Simulation summary

monoclinic niobium tungsten silicide (NbW2Si6) (space group C2/m, no. 12) by DFT (PBE) -> cell volume (18 atoms) 252.4 Å³
monoclinic Mg3S2Se (space group Cc, no. 9) by PBE0 -> cell volume (Z = 4) 572.1 Å³
orthorhombic vanadium carbide (V3C) (space group Cmcm, no. 63) by r2SCAN meta-GGA -> cell volume 172.2 Å³, number of atoms in the cell 16, volume per atom 10.77 Å³
Hf6BSnSi (space group P-6) by revPBE -> cell volume (Z = 1) 174.4 Å³
rhombohedral AlCdSbS (space group R3m, no. 160) by MACE-MPA-0 (machine-learned potential) -> cell volume (hexagonal axes) 334.5 Å³, number of atoms in the cell 12
NaPd4Sb2 (space group R-3m) by DFT (PBE) -> cell volume (hexagonal axes) 427.2 Å³, number of atoms in the cell 21
rhombohedral cadmium copper tin oxide (CdCuSn2O6) (space group R3, no. 146) by MACE-MPA-0 (machine-learned potential) -> cell volume (hexagonal axes) 378.7 Å³, number of formula units Z 3, volume per atom 12.62 Å³
tetragonal barium hafnium tin oxide (Ba15Hf16SnO48) (space group I4mm, no. 107) by r2SCAN0 -> cell volume 2304 Å³, number of atoms in the cell 160
tetragonal MgTiZn6 intermetallic (space group P4/mmm, no. 123) by DFT (PBEsol) -> cell volume 119.2 Å³, number of formula units Z 1
orthorhombic Ga7Si2P7 (space group Pmm2, no. 25) by r2SCAN meta-GGA -> cell volume (16 atoms) 323.7 Å³
triclinic rubidium mercury tin sulfide (Rb2Hg3Sn2S8) (space group P-1, no. 2) by HSE06 hybrid DFT (remark: doubtful: it relaxed to a cell whose proportions differ from the given one's by over 8%) -> cell volume (15 atoms) 474.7 Å³, volume per atom 31.65 Å³
MnP-type PtGe (space group Pnma) by PET-OMAD-S (machine-learned potential) -> cell volume (Z = 4) 129.1 Å³
cubic Co3ZnGa3 intermetallic (space group Ia-3d, no. 230) by r2SCAN meta-GGA -> cell volume 1437 Å³, number of atoms in the cell 112, volume per atom 12.83 Å³
hexagonal barium gallium germanide (BaGaGe) (space group P6_3/mmc, no. 194) by r2SCAN meta-GGA -> cell volume (12 atoms) 334.4 Å³
rhombohedral AlGaPSb (space group R3m, no. 160) by DFT (PBEsol) -> cell volume (hexagonal axes) 294.5 Å³, number of atoms in the cell 12, volume per atom 24.54 Å³
NbAu2Ag (space group P4/mmm) by DFT (PBEsol) -> cell volume 67.54 Å³, number of atoms in the cell 4, volume per atom 16.88 Å³
15R-ZnS (space group R3m) by r2SCAN meta-GGA -> cell volume (hexagonal axes) 587.4 Å³, number of formula units Z 15
rhombohedral hafnium gallium carbide (Hf2GaC) (space group R3m, no. 160) by r2SCAN meta-GGA -> cell volume (hexagonal axes) 195.1 Å³, number of atoms in the cell 12
hexagonal copper silicide (Cu2Si) (space group P-62m, no. 189) by HSE06 hybrid DFT -> cell volume (Z = 3) 111.8 Å³, volume per atom 12.42 Å³
tetragonal In5P4Sb (space group I-4m2, no. 119) by LC-ωPBE -> cell volume 519.2 Å³, number of formula units Z 2
orthorhombic iron cobalt boride (FeCo2B4) (space group Immm, no. 71) by HSE06 hybrid DFT (remark: doubtful) -> cell volume (14 atoms) 108.1 Å³
tetragonal GdMg4Cu2Au2 intermetallic (space group I4/mmm, no. 139) by r2SCAN meta-GGA -> cell volume (Z = 2) 328.7 Å³
BeAlF5 (space group I-4) by r2SCAN meta-GGA -> cell volume 136.6 Å³, number of formula units Z 2, volume per atom 9.760 Å³
orthorhombic Ru4Al3Sn intermetallic (space group Pmmm, no. 47) by HISS+SOC -> cell volume 110.2 Å³, number of atoms in the cell 8
tetragonal U3N2Po2 (space group I4/mmm, no. 139) by DFT (PBE) -> cell volume 317.7 Å³, number of atoms in the cell 14, volume per atom 22.69 Å³
tetragonal titanium tungsten germanide (TiWGe4) (space group P4/mmm, no. 123) by DFT (PBEsol) -> cell volume (6 atoms) 91.14 Å³
orthorhombic Rh3In5Sn2 intermetallic (space group Fmmm, no. 69) by r2SCAN meta-GGA -> cell volume 1662 Å³, number of formula units Z 8
tetragonal TaWPt2 intermetallic (space group I-4m2, no. 119) by r2SCAN meta-GGA -> cell volume 127.8 Å³, number of atoms in the cell 8
orthorhombic SrCaCo2In8 intermetallic (space group Pmm2, no. 25) by PET-OMat-S (machine-learned potential) -> cell volume (12 atoms) 281.4 Å³
tetragonal iron nitride (Fe3N2) (space group I4/mmm, no. 139) by BEEF-vdW (remark: not the ground state) -> cell volume (Z = 2) 95.72 Å³
cubic scandium rhodium selenide (ScRhSe) (space group F-43m, no. 216) by MS2 -> cell volume (Z = 4) 221.3 Å³
beta-NaS (space group P63/mmc) by r2SCAN meta-GGA -> cell volume (8 atoms) 175.8 Å³, volume per atom 21.98 Å³